Compound	Symmetry	System	Functional	Remark	Result
Rh2WO6	P42/mnm	electrons	r2SCAN + spin-orbit coupling	The undoped crystal's own electrons and holes change the coefficient by 10 μV/K or more up to 10¹⁹ per cm³ at 300 K, up to 10²⁰ at 600 K and up to 10²⁰ at 900 K, and the second set's often at heavier doping and lower temperature too. Those values hang on the gap, and on giving electrons and holes the same relaxation time. r2SCAN usually makes a gap too narrow. HSE06 gives these bands a gap of 1.21 eV	thermopower S with 1e+18 carriers/cm³ at 300 K -27 μV K⁻¹; thermopower S with 1e+19 carriers/cm³ at 300 K -50 μV K⁻¹; thermopower S with 1e+20 carriers/cm³ at 300 K -89 μV K⁻¹; thermopower S with 1e+21 carriers/cm³ at 300 K -50 μV K⁻¹
monoclinic AgIrS2	P21/m, No. 11	holes	HSE06 + spin-orbit coupling	-	thermopower S with 1e+18 carriers/cm³ at 300 K 643 μV K⁻¹; thermopower S with 1e+19 carriers/cm³ at 300 K 445 μV K⁻¹; thermopower S with 1e+20 carriers/cm³ at 300 K 248 μV K⁻¹; thermopower S with 1e+21 carriers/cm³ at 300 K 67 μV K⁻¹
monoclinic lanthanum niobate (LaNbO4)	P2/c, No. 13	holes	r2SCAN + spin-orbit coupling	-	thermopower S with 1e+18 carriers/cm³ at 300 K 618 μV K⁻¹; thermopower S with 1e+19 carriers/cm³ at 300 K 421 μV K⁻¹; thermopower S with 1e+20 carriers/cm³ at 300 K 236 μV K⁻¹; thermopower S with 1e+21 carriers/cm³ at 300 K 105 μV K⁻¹
tetragonal CdBeS2	P-4m2, No. 115	conduction-band electrons	HSE06 + spin-orbit coupling	-	thermopower S with 1e+18 carriers/cm³ at 300 K -317 μV K⁻¹; thermopower S with 1e+19 carriers/cm³ at 300 K -139 μV K⁻¹; thermopower S with 1e+20 carriers/cm³ at 300 K -37 μV K⁻¹
tetragonal Sr4SbAsO	I4mm, No. 107	conduction-band electrons	HSE06 + spin-orbit coupling	-	thermopower S with 1e+18 carriers/cm³ at 300 K -346 μV K⁻¹; thermopower S with 1e+19 carriers/cm³ at 300 K -164 μV K⁻¹; thermopower S with 1e+20 carriers/cm³ at 300 K -49 μV K⁻¹
tetragonal BaDy2PdO5	P4/mbm, No. 127	conduction-band electrons	HSE06	-	thermopower S with 1e+18 carriers/cm³ at 300 K -723 μV K⁻¹; thermopower S with 1e+19 carriers/cm³ at 300 K -525 μV K⁻¹; thermopower S with 1e+20 carriers/cm³ at 300 K -327 μV K⁻¹; thermopower S with 1e+21 carriers/cm³ at 300 K -138 μV K⁻¹
monoclinic Cu2CdGeTe2Se2	C2, No. 5	holes	HSE06 + spin-orbit coupling	-	thermopower S with 1e+18 carriers/cm³ at 300 K 411 μV K⁻¹; thermopower S with 1e+19 carriers/cm³ at 300 K 226 μV K⁻¹; thermopower S with 1e+20 carriers/cm³ at 300 K 95 μV K⁻¹; thermopower S with 1e+21 carriers/cm³ at 300 K 38 μV K⁻¹
orthorhombic NaAlP2S6	Fdd2, No. 43	conduction-band electrons	HSE06 + spin-orbit coupling	-	thermopower S with 1e+18 carriers/cm³ at 300 K -523 μV K⁻¹; thermopower S with 1e+19 carriers/cm³ at 300 K -326 μV K⁻¹; thermopower S with 1e+20 carriers/cm³ at 300 K -143 μV K⁻¹; thermopower S with 1e+21 carriers/cm³ at 300 K -32 μV K⁻¹
rhombohedral HgP2	R3m, No. 160	conduction-band electrons	HSE06 + spin-orbit coupling	-	thermopower S with 1e+18 carriers/cm³ at 300 K -386 μV K⁻¹; thermopower S with 1e+19 carriers/cm³ at 300 K -209 μV K⁻¹; thermopower S with 1e+20 carriers/cm³ at 300 K -112 μV K⁻¹; thermopower S with 1e+21 carriers/cm³ at 300 K -31 μV K⁻¹
rock-salt SrSe	Fm-3m	electrons	r2SCAN + spin-orbit coupling	-	thermopower S with 1e+18 carriers/cm³ at 300 K -490 μV K⁻¹; thermopower S with 1e+19 carriers/cm³ at 300 K -295 μV K⁻¹; thermopower S with 1e+20 carriers/cm³ at 300 K -121 μV K⁻¹; thermopower S with 1e+21 carriers/cm³ at 300 K -30 μV K⁻¹
W2Se3S	P-6m2	electrons	r2SCAN + spin-orbit coupling	The undoped crystal's own electrons and holes change the coefficient by 10 μV/K or more up to 10¹⁸ per cm³ at 600 K and up to 10¹⁹ at 900 K, and the second set's often at heavier doping and lower temperature too. Those values hang on the gap, and on giving electrons and holes the same relaxation time. r2SCAN usually makes a gap too narrow. HSE06 gives these bands a gap of 0.77 eV	thermopower S with 1e+18 carriers/cm³ at 300 K -441 μV K⁻¹; thermopower S with 1e+19 carriers/cm³ at 300 K -244 μV K⁻¹; thermopower S with 1e+20 carriers/cm³ at 300 K -66 μV K⁻¹
monoclinic strontium hypophosphite (Sr(H2PO2)2)	C2/c, No. 15	holes	HSE06 + spin-orbit coupling	-	thermopower S with 1e+18 carriers/cm³ at 300 K 689 μV K⁻¹; thermopower S with 1e+19 carriers/cm³ at 300 K 491 μV K⁻¹; thermopower S with 1e+20 carriers/cm³ at 300 K 297 μV K⁻¹; thermopower S with 1e+21 carriers/cm³ at 300 K 130 μV K⁻¹
orthorhombic SrCdGe	Pnma, No. 62	conduction-band electrons	HSE06 + spin-orbit coupling	-	thermopower S with 1e+18 carriers/cm³ at 300 K -28 μV K⁻¹; thermopower S with 1e+19 carriers/cm³ at 300 K -30 μV K⁻¹; thermopower S with 1e+20 carriers/cm³ at 300 K -42 μV K⁻¹; thermopower S with 1e+21 carriers/cm³ at 300 K -38 μV K⁻¹
hexagonal K5AuP2	P63/mmc, No. 194	conduction-band electrons	HSE06 + spin-orbit coupling	-	thermopower S with 1e+18 carriers/cm³ at 300 K -345 μV K⁻¹; thermopower S with 1e+19 carriers/cm³ at 300 K -160 μV K⁻¹
monoclinic Sb2OSe2	C2/m, No. 12	holes	HSE06 + spin-orbit coupling	-	thermopower S with 1e+18 carriers/cm³ at 300 K 670 μV K⁻¹; thermopower S with 1e+19 carriers/cm³ at 300 K 472 μV K⁻¹; thermopower S with 1e+20 carriers/cm³ at 300 K 277 μV K⁻¹; thermopower S with 1e+21 carriers/cm³ at 300 K 103 μV K⁻¹
PO2F	P212121	holes	HSE06 + spin-orbit coupling	-	thermopower S with 1e+18 carriers/cm³ at 300 K 768 μV K⁻¹; thermopower S with 1e+19 carriers/cm³ at 300 K 569 μV K⁻¹; thermopower S with 1e+20 carriers/cm³ at 300 K 372 μV K⁻¹; thermopower S with 1e+21 carriers/cm³ at 300 K 182 μV K⁻¹
cubic ordered CdTe0.75Se0.25	P-43m, No. 215	conduction-band electrons	r2SCAN + spin-orbit coupling	-	thermopower S with 1e+18 carriers/cm³ at 300 K -194 μV K⁻¹; thermopower S with 1e+19 carriers/cm³ at 300 K -64 μV K⁻¹
tetragonal KNaMoO2F4	P4/nmm, No. 129	holes	r2SCAN + spin-orbit coupling	The holes are so heavy that they may hop rather than move in bands, which the calculation assumes	thermopower S with 1e+18 carriers/cm³ at 300 K 768 μV K⁻¹; thermopower S with 1e+19 carriers/cm³ at 300 K 569 μV K⁻¹; thermopower S with 1e+20 carriers/cm³ at 300 K 371 μV K⁻¹; thermopower S with 1e+21 carriers/cm³ at 300 K 176 μV K⁻¹
AgAsS	Pnma	holes	HSE06 + spin-orbit coupling	-	thermopower S with 1e+18 carriers/cm³ at 300 K 379 μV K⁻¹; thermopower S with 1e+19 carriers/cm³ at 300 K 196 μV K⁻¹; thermopower S with 1e+20 carriers/cm³ at 300 K 66 μV K⁻¹; thermopower S with 1e+21 carriers/cm³ at 300 K 43 μV K⁻¹
ZnInAsTe	R3m	holes	r2SCAN + spin-orbit coupling	The undoped crystal's own electrons and holes change the coefficient by 10 μV/K or more up to 10¹⁸ per cm³ at 600 K and up to 10¹⁹ at 900 K, and the second set's often at heavier doping and lower temperature too. Those values hang on the gap, and on giving electrons and holes the same relaxation time. r2SCAN usually makes a gap too narrow. HSE06 gives these bands a gap of 0.81 eV	thermopower S with 1e+18 carriers/cm³ at 300 K 456 μV K⁻¹; thermopower S with 1e+19 carriers/cm³ at 300 K 262 μV K⁻¹; thermopower S with 1e+20 carriers/cm³ at 300 K 101 μV K⁻¹; thermopower S with 1e+21 carriers/cm³ at 300 K 33 μV K⁻¹
antimonselite (antimony selenide)	-	conduction-band electrons	r2SCAN + spin-orbit coupling	The undoped crystal's own electrons and holes change the coefficient by 10 μV/K or more up to 10¹⁸ per cm³ at 900 K, and the second set's often at heavier doping and lower temperature too. Those values hang on the gap, and on giving electrons and holes the same relaxation time. r2SCAN usually makes a gap too narrow. HSE06 gives these bands a gap of 1.31 eV	thermopower S with 1e+18 carriers/cm³ at 300 K -511 μV K⁻¹; thermopower S with 1e+19 carriers/cm³ at 300 K -315 μV K⁻¹; thermopower S with 1e+20 carriers/cm³ at 300 K -133 μV K⁻¹; thermopower S with 1e+21 carriers/cm³ at 300 K -28 μV K⁻¹
BiMgTeO6	P-31c	holes	r2SCAN + spin-orbit coupling	The undoped crystal's own electrons and holes change the coefficient by 10 μV/K or more up to 10²¹ per cm³ at 300 K, up to 10²¹ at 600 K and up to 10²¹ at 900 K, and the second set's often at heavier doping and lower temperature too. Those values hang on the overlap, and on giving electrons and holes the same relaxation time. r2SCAN can close a real gap. HSE06 gives these bands no gap	thermopower S with 1e+18 carriers/cm³ at 300 K 4 μV K⁻¹; thermopower S with 1e+19 carriers/cm³ at 300 K 4 μV K⁻¹; thermopower S with 1e+20 carriers/cm³ at 300 K 7 μV K⁻¹; thermopower S with 1e+21 carriers/cm³ at 300 K 25 μV K⁻¹
Ga2TiO5	C2/c	electrons	HSE06 + spin-orbit coupling	-	thermopower S with 1e+18 carriers/cm³ at 300 K -626 μV K⁻¹; thermopower S with 1e+19 carriers/cm³ at 300 K -427 μV K⁻¹; thermopower S with 1e+20 carriers/cm³ at 300 K -230 μV K⁻¹; thermopower S with 1e+21 carriers/cm³ at 300 K -57 μV K⁻¹
rhombohedral LaAl3(BO3)4	R32, No. 155	conduction-band electrons	r2SCAN + spin-orbit coupling	The electrons are so heavy that they may hop rather than move in bands, which the calculation assumes	thermopower S with 1e+18 carriers/cm³ at 300 K -722 μV K⁻¹; thermopower S with 1e+19 carriers/cm³ at 300 K -523 μV K⁻¹; thermopower S with 1e+20 carriers/cm³ at 300 K -326 μV K⁻¹; thermopower S with 1e+21 carriers/cm³ at 300 K -135 μV K⁻¹